Calculated properties

* MgPdIn [Pm]: r²SCAN+rVV10 theoretical density 6.65 g/cc, E_coh 3.40 eV atom⁻¹, DOS(E_F) 0.367 per eV per atom
* lithium thorium manganese germanide Li2ThMn4Ge4 [I4/mmm]: r²SCAN ΔE_f -0.40 eV atom⁻¹
* Nb3MoCrN5 [P3m1]: GGA-PBE electronic density of states near the Fermi level (within about 0.4 eV) 0.434 states/eV per atom
* RaPb2P2 [R-3m]: r²SCAN ΔE_f -0.56 eV atom⁻¹